DFT results

r2SCAN meta-GGA run on FeMn2CrP4 (Cc, no. 9) finished: unit-cell volume = 392.3 Å³, number of atoms in the cell = 32, volume per atom = 12.26 Å³
r2SCAN meta-GGA run on TaTcIrAl (P42/mmc) finished: unit-cell volume (8 atoms) = 119.0 Å³
DFT (PBEsol) run on Au4CrTa7 (I4mm, no. 107) finished: unit-cell volume = 404.4 Å³, number of atoms in the cell = 24
MACE-MPA-0 (machine-learned potential) run on TaIrSi (Pnma) finished: unit-cell volume = 177.7 Å³, number of formula units Z = 4, volume per atom = 14.81 Å³
HSEsol run on Al4SbAs3 (P-43m, no. 215) finished: unit-cell volume = 191.9 Å³, number of formula units Z = 1
DFT-LDA run on K2RbCsI4 (P2/m, no. 10) finished: unit-cell volume (8 atoms) = 350.9 Å³
PET-MAD-S 1.6+D3(BJ) (machine-learned potential) run on Na3PS4 (I-42m, no. 121) finished: unit-cell volume = 399.0 Å³, number of formula units Z = 2
TM run on Al2GaScN4 (P2/m, no. 10) finished: unit-cell volume = 74.97 Å³, number of formula units Z = 1
LAK run on α-TeO2 (P41212) finished: unit-cell volume = 185.8 Å³, number of formula units Z = 4
SOGGA11 run on Sn2CuAs3 (Cc, no. 9) finished: unit-cell volume = 612.5 Å³, number of atoms in the cell = 24
MACE-MPA-0 (machine-learned potential) run on CdIn2O4 (P-42m) finished: unit-cell volume (Z = 1) = 126.5 Å³, volume per atom = 18.08 Å³
HSE06 hybrid DFT run on MgIn2Se4 (P-42m) finished: unit-cell volume (Z = 1) = 201.5 Å³, volume per atom = 28.79 Å³
DFT (PBEsol) run on PbGaCa (P6_3/mmc, no. 194) finished: unit-cell volume (12 atoms) = 310.8 Å³
DFT-LDA run on Ti2Ta (I4/mmm) finished: unit-cell volume = 97.62 Å³, number of atoms in the cell = 6, volume per atom = 16.27 Å³
r2SCAN meta-GGA run on RaGe6N8 (Imm2, no. 44) finished: unit-cell volume = 420.3 Å³, number of formula units Z = 2
r2SCAN+rVV10 run on Cu2S (P-3m1, no. 164) finished: unit-cell volume = 41.76 Å³, number of atoms in the cell = 3
DFT (PBEsol) run on Mo4C3 (I4/mmm, no. 139) finished: unit-cell volume (14 atoms) = 155.8 Å³, volume per atom = 11.13 Å³
r2SCAN meta-GGA run on CaSrN (P2/m, no. 10) finished: unit-cell volume = 161.8 Å³, number of formula units Z = 2, volume per atom = 26.96 Å³
r2SCAN meta-GGA run on Zn2AgCu3Y (Fmm2, no. 42) finished: unit-cell volume = 429.9 Å³, number of atoms in the cell = 28
PBEsol+U run on MgBe2ZnSe4 (P-42m) finished: unit-cell volume = 161.7 Å³, number of formula units Z = 1
PET-OMat-S+D3(BJ) (machine-learned potential) run on SnSSe (P2/m, no. 10) finished: unit-cell volume (12 atoms) = 291.9 Å³
MS2 run on GaLa2Ge (Fm-3m, no. 225) finished: unit-cell volume = 412.0 Å³, number of atoms in the cell = 16
PBE+D3(BJ) run on zinc-blende AlP (F-43m, no. 216) finished: unit-cell volume (Z = 4) = 162.3 Å³, volume per atom = 20.28 Å³
r2SCAN+D3(BJ) run on Mo3S2SeTe3 (Cm, no. 8) finished: unit-cell volume = 397.2 Å³, number of atoms in the cell = 18
MACE-MPA-0 (machine-learned potential) run on AlIn2As3 (I4/mmm, no. 139) finished: unit-cell volume (12 atoms) = 262.3 Å³
r2SCAN meta-GGA run on Sn18AlZr30Si5 (R-3m, no. 166) finished: unit-cell volume (hexagonal axes) = 3454 Å³, number of atoms in the cell = 162
rev-vdW-DF2 run on HfKO3 (C2/m, no. 12) finished: unit-cell volume (Z = 4) = 282.7 Å³
rVV10 run on N2Se3O (Cc) (remark: doubtful: two programs disagree under rVV10) finished: unit-cell volume (Z = 4) = 472.0 Å³, volume per atom = 19.67 Å³
MACE-MPA-0 (machine-learned potential) run on Cu2SnSTeSe (P21) finished: unit-cell volume (12 atoms) = 293.2 Å³
MACE-MPA-0 (machine-learned potential) run on PbPt2Si2 (P6_3/mmc, no. 194) finished: unit-cell volume (Z = 2) = 186.7 Å³
MACE-MPA-0+D3(BJ) (machine-learned potential) run on Al8Te3Se3S2 (P3m1, no. 156) finished: unit-cell volume = 416.6 Å³, number of atoms in the cell = 16
DFT (PBEsol) run on In5CoFe4 (P4/mmm, no. 123) (remark: doubtful) finished: unit-cell volume = 152.2 Å³, number of formula units Z = 1, volume per atom = 15.22 Å³